First-principles data

Task: estimate the PBEsol result for Sb₇GaP₂As₆ in Pmm2, orthorhombic.
Answer: formation energy from the elements 0.22 eV per atom